Computed values

compound  space group  method  wavelength (dip in reflectance) [nm]  reflectance (dip in reflectance) [%]
La4Ag2GaAl  R-3m, rhombohedral  r2SCAN meta-GGA  630  54
Au4GeBi  F-43m, cubic  r2SCAN meta-GGA  570  53
Mg3PdCu  Cmcm, orthorhombic  r2SCAN meta-GGA  580  67
Pt5TlSi  P4/mmm, tetragonal  r2SCAN meta-GGA  720  57
Y3Mg3RhAu2  P-62m, hexagonal  r2SCAN meta-GGA  400  45
Ca2NiPd2  Immm, orthorhombic  r2SCAN meta-GGA  500  48
Ba3ZnSi3  Imm2  r2SCAN meta-GGA  620  37
Zr3Se4  Cmmm, orthorhombic  r2SCAN meta-GGA  490  18
Y2RhGa3  P63/mmc, hexagonal  r2SCAN meta-GGA  420  46
Y2ZnSi2  P4/mbm, tetragonal  r2SCAN meta-GGA  650  45
BaZr4Te8  R-3m, rhombohedral  r²SCAN+rVV10  530  18
L21 Cu2ZrAl  -  r2SCAN meta-GGA  450  36
LaNiGa3  I-4m2, tetragonal  r2SCAN meta-GGA  630  47
CsCl-type thorium monotelluride  -  r²SCAN+rVV10  430  26
YNbSi  I4/mmm, tetragonal  r2SCAN meta-GGA  650  48
Ti6Zn2CN  Fm-3m, cubic  r2SCAN meta-GGA  390  46
Li7In2  P-3m1, trigonal  r2SCAN meta-GGA  450  28
La4Bi2Te  I-42d, tetragonal  r²SCAN+rVV10  620  23
TiCr2Mn  F-43m  r2SCAN meta-GGA  480  48
Y3AgIn3Ge2  P-62m, hexagonal  r2SCAN meta-GGA  650  52
CaRhAl5  P4/mmm, tetragonal  r2SCAN meta-GGA  740  56
La5PTe4  I4/mmm  r²SCAN+rVV10  670  13
LaNi2Cu  R3m, rhombohedral  r2SCAN meta-GGA  660  53
GdMg3  Fm-3m, cubic  r2SCAN meta-GGA  420  49
YZnSi  P63/mmc, hexagonal  r2SCAN meta-GGA  410  40
Hf2Ni3Zn2  R-3m, rhombohedral  r2SCAN meta-GGA  390  41
Y8NiTe4Se3  R-3m, rhombohedral  r²SCAN+rVV10  530  20
SrFeGa3  Pm-3m, cubic  r2SCAN meta-GGA  720  50
ordered MgGa0.5Al1.5  R-3m, rhombohedral  r2SCAN meta-GGA  690  80
Ba2In2Ge2As  C2/m, monoclinic  r2SCAN meta-GGA  420  46
Ba2Ag5Ga4  C2/m, monoclinic  r2SCAN meta-GGA  660  55
La3GaN  Pm-3m, cubic  r²SCAN+rVV10  520  49